Calculated properties

| formula | symmetry | case | theory | remark | surface energy per unit area [J/m^2] |
|---|---|---|---|---|---|
| ZrFe6Ge4 | R-3m, #166 | (0001) surface plane, 6.6 Å slab | r2SCAN+rVV10 | not the ground state | 1.8 |